DFT results

Within r²SCAN, ScPa3S4 in Pm-3m is found to have a cell volume V of 162.4 Å³, a number of atoms in the cell of 8 and a volume per atom of 20.30 Å³.